First-principles data

crystal & symmetry & system & method & remark & ΔE$_{sub}$ [eV] \\
\hline
Ge$_2$S$_3$Se & - & Te-for-S substitution (Te$_\text{S}$) (site 2 of 3) in a sheet, 1 out of 18 & LDA & - & 0.88 \\
ZrGe$_2$SiO$_8$ & C2/m, #12 & Bi-for-Zr substitution (Bi$_\text{Zr}$), 1 out of 4 & LDA & - & 8.45 \\
Nb$_2$WMoS$_8$ & Pmm2, #25 & In-for-Nb substitution (In$_\text{Nb}$) (site 2 of 2), 1 out of 4 & rev-vdW-DF2 & - & 4.42 \\
Co$_3$NiSi$_8$ & Pmmm, #47 & Fe-for-Co substitution (Fe$_\text{Co}$) (site 1 of 2), 1 out of 6 & SevenNet-l3i5 (machine-learned potential) & - & -0.02 \\
ZrNi$_4$Zn & F$\bar{4}$3m, #216 & Sc-for-Zr substitution (Sc$_\text{Zr}$), 1 out of 4 & SevenNet-l3i5 (machine-learned potential) & - & -0.17 \\
Hf$_4$S$_2$Se$_3$Te$_3$ & P3m1, #156 & Nb-for-Hf substitution (Nb$_\text{Hf}$) (site 3 of 4), 1 out of 12 & MACE-MPA-0 (machine-learned potential) & doubtful: it includes the strain energy of another functional's geometry & 1.52 \\
SiGe & P$\bar{6}$m2, #187 & Sb-for-Ge substitution (Sb$_\text{Ge}$), +0.8% biaxial strain in the (0001) plane, 1/18 doping & PBEsol & - & 0.83 \\
PbSiC$_2$ & R3m, #160 & Bi-for-Pb substitution (Bi$_\text{Pb}$), at a (0001) biaxial strain of -1% (ordered structure's axes), site fraction 1/7 & PET-OMat-S+D3(BJ) (machine-learned potential) & - & 0.31 \\
Pb2TeS & R-3m & Cl substituting for S, 1 in 7 & LDA & doubtful: it includes the strain energy of another functional's geometry & -0.21 \\
2H-tungsten diselenide & - & As-for-Se substitution (As$_\text{Se}$), 1 out of 16 & rev-vdW-DF2 & - & 1.50 \\
InGaPAs & P3m1, #156 & Zn-for-In substitution (Zn$_\text{In}$), 1 out of 9 & PBEsol+D3(BJ) & doubtful: it includes the strain energy of another functional's geometry & 0.59 \\
Si$_2$CGe & P3m1, #156 & Sb-for-Ge substitution (Sb$_\text{Ge}$), 1 out of 9 & r2SCAN & - & 1.85 \\